Simulation summary

Formula  Space group  Functional  Result
LaSn2NbO6  P4/mmm  SevenNet-0 (machine-learned potential)  unit cell volume 163.6 Å³; number of atoms in the cell 10
Mg4S3Te  Pm  PBE+D3  unit cell volume 403.8 Å³; number of formula units Z 2; volume per atom 25.24 Å³